At the r2SCAN+U level, inverse weberite MnGaF₅·2H₂O shows a S_vib at 50 K of 20 J/(mol K), a S_vib at 100 K of 68 J/(mol K), a S_vib at 200 K of 165 J/(mol K), a S_vib at 298 K of 246 J/(mol K), a S_vib at 600 K of 417 J/(mol K) and a S_vib at 1000 K of 558 J/(mol K).